With DFT (PBEsol), we obtain for ScZrSi2Bi2 (P4mm) a volume of the unit cell of 127.0 Å³, a number of atoms in the cell of 6 and a volume per atom of 21.17 Å³.
With DFT (PBEsol), we obtain for LaSc$_{3}$ (P-6m2) a volume of the unit cell of 104.7 Å³, a number of atoms in the cell of 4 and a volume per atom of 26.17 Å³.
With DFT (PBE), we obtain for MnCoB2 (Amm2) a cell volume V of 64.52 Å³ and a number of formula units Z of 2.
With PET-OMat-S (machine-learned potential), we obtain for Ga$_{2}$Al$_{2}$Sb$_{3}$As (Fmm2) a cell volume V of 909.8 Å³ and a number of atoms in the cell of 32.
With PET-OMat-S (machine-learned potential), we obtain for PdCuSn$_{2}$ (P-3m1) a unit cell volume (Z = 1) of 80.15 Å³.
With MACE-MPA-0 (machine-learned potential), we obtain for TaSbSe$_{5}$ (I4mm) a unit cell volume (14 atoms) of 662.8 Å³.
With DFT (PBEsol), we obtain for TlBiS$_{2}$ (thallium bismuth sulfide) (R-3m) a volume of the unit cell (hexagonal axes, 12 atoms) of 313.4 Å³.
With r2SCAN meta-GGA, we obtain for delafossite CuMnO$_{2}$ (R-3m) a conventional cell volume (hexagonal axes, Z = 3) of 137.5 Å³ and a volume per atom of 11.45 Å³.
With DFT-LDA, we obtain for AgSnSb (F-43m) a volume of the unit cell of 300.4 Å³, a number of formula units Z of 4 and a volume per atom of 25.03 Å³.
With r2SCAN meta-GGA, we obtain for Cs2VSe3 (Cmcm) a unit cell volume (Z = 4) of 830.2 Å³.
With r2SCAN meta-GGA, we obtain for Sn$_{2}$SiTe$_{2}$SeS (Cm) a unit cell volume (14 atoms) of 492.3 Å³.
Calculations on Ag$_{3}$TaS$_{3}$Te (R3m) with PET-MAD-S 1.6 (machine-learned potential) yield a cell volume (hexagonal axes) of 702.4 Å³ and a number of atoms in the cell of 24.
With SevenNet-l3i5 (machine-learned potential), we obtain for HfIr (P4/mmm) a volume of the unit cell (2 atoms) of 35.10 Å³.
With r2SCAN meta-GGA, we obtain for ScMo$_{2}$C$_{3}$ (P6$_{3}$/mmc) a unit cell volume (12 atoms) of 129.6 Å³.
Calculations on Rb$_{5}$Ni$_{4}$O$_{9}$ (Imm2) with r2SCAN meta-GGA yield a volume of the conventional unit cell of 733.0 Å³ and a number of formula units Z of 2.
With BEEF-vdW, we obtain for Ag$_{2}$CuAl$_{3}$ (Pm) a unit cell volume (6 atoms) of 97.29 Å³.
With r2SCAN+rVV10, we obtain for C$_{4}$H$_{14}$GaN (Pnma) a unit cell volume of 717.6 Å³ and a number of formula units Z of 4.
Calculations on Na$_{3}$YCl$_{6}$ (sodium yttrium chloride) (R-3) with HSE06 hybrid DFT yield a unit-cell volume (hexagonal axes) of 810.4 Å³ and a number of formula units Z of 3.
With SOGGA, we obtain for VNiSi (Pnma) a volume of the conventional unit cell (Z = 4) of 141.4 Å³.
Calculations on rock-salt niobium nitride with r2SCAN+rVV10 yield a cell volume V of 85.36 Å³ and a number of formula units Z of 4.
Calculations on WRu$_{2}$Al (Fm-3m) with r2SCAN meta-GGA yield a unit cell volume (Z = 4) of 224.9 Å³ and a volume per atom of 14.06 Å³.
With r2SCAN+rVV10, we obtain for C22H24N6O12Zn2 (P-1) a volume of the conventional unit cell (66 atoms) of 602.6 Å³.
With r2SCAN meta-GGA, we obtain for TlPb (R-3m) a conventional cell volume (hexagonal axes) of 183.4 Å³ and a number of formula units Z of 3.
Calculations on HgGeBi$_{2}$ (I-42d) with MACE-MPA-0 (machine-learned potential) yield a unit cell volume (16 atoms) of 585.0 Å³.
With r2SCAN meta-GGA, we obtain for Ti3Fe2Ru (P4/mmm) a cell volume (6 atoms) of 80.76 Å³.
With WC, we obtain for BaPbS$_{2}$ (R-3m) a unit cell volume (hexagonal axes, Z = 3) of 348.4 Å³.
With DFT (PBE), we obtain for LaSeI (Pnma) a unit-cell volume of 380.0 Å³ and a number of atoms in the cell of 12.
Calculations on Li$_{2}$CoBr$_{2}$Cl$_{2}$ (Pm) with r2SCAN+rVV10 yield a unit cell volume of 142.2 Å³ and a number of atoms in the cell of 7.
With HSE06 hybrid DFT, we obtain for Ca$_{3}$Ag$_{2}$Si (P4/mmm) a conventional cell volume of 149.5 Å³ and a number of formula units Z of 1.
With DFT (PBEsol), we obtain for Al$_{3}$BAs$_{3}$Sb (Amm2) a cell volume V of 348.8 Å³ and a number of formula units Z of 2.
With r2SCANh, we obtain for BaAl$_{2}$C$_{2}$ (P-3m1) a volume of the unit cell of 76.15 Å³ and a number of atoms in the cell of 5.
Calculations on Ti$_{2}$Ag (I4/mmm) with MS2 yield a unit cell volume (6 atoms) of 101.5 Å³ and a volume per atom of 16.91 Å³.